Calculated properties

Ra2AuAs (Fm-3m) by r2SCAN+rVV10 -> net magnetic moment 0.00 μB/formula unit
BaZn3S4 (I-42m) by r2SCAN -> net magnetic moment 0.00 μB/formula unit
GdPt4Hg (F-43m) by r2SCAN (remark: the magnetic order is undecided) -> net magnetic moment 6.94 μB/formula unit
Ga5C (P-1) by r2SCAN -> net magnetic moment 0.00 μB/formula unit
silver niobate (AgNbO3) (C2/m) by r2SCAN+rVV10 -> net magnetic moment 0.00 μB/formula unit
Bi4TeI (P-3m1) by r2SCAN+rVV10 -> net magnetic moment 0.00 μB/formula unit
NaMg2Au4 (I4/mmm) by r2SCAN -> net magnetic moment 0.00 μB/formula unit
Ta2Ni4Ir3Se (Cmmm) by r2SCAN+rVV10 (remark: the magnetic order is undecided) -> net magnetic moment 0.24 μB/formula unit
CoPdCu (P-3m1) by r2SCAN (remark: another spin order may be lower) -> net magnetic moment 2.14 μB/formula unit
In2CrGeO8 (Amm2) by PBE -> net magnetic moment 0.00 μB/formula unit
TiCr2Pt9 (P4/mmm) by r2SCAN -> net magnetic moment 6.04 μB/formula unit
GaCrO3 (R-3) by HSE06 -> net magnetic moment 0.00 μB/formula unit